First-principles data

Zn2InAsO6 (C2/c); r²SCAN; unit cell volume (Z = 4) 452.0 Å³
MnTi3N4 (I4/mmm); r²SCAN; unit cell volume 302.1 Å³; number of formula units Z 4; volume per atom 9.440 Å³
Tl5TeI3 (P1); r2SCAN+rVV10; unit cell volume (Z = 1) 351.5 Å³
tetradymite-type Sb2SeTe2; PET-OMat-S+D3(BJ) (machine-learned potential); unit cell volume (hexagonal axes) 450.5 Å³; number of atoms in the cell 15